Q: What does r²SCAN+rVV10 give for La4SbAsTe2 in P2/m?
A: The elastic constant (C11) is 105 GPa, the elastic constant (C12) is 32.4 GPa, the elastic constant (C13) is 48.2 GPa, the elastic constant (C22) is 106 GPa, the elastic constant (C23) is 47.7 GPa and the elastic constant (C33) is 87.0 GPa.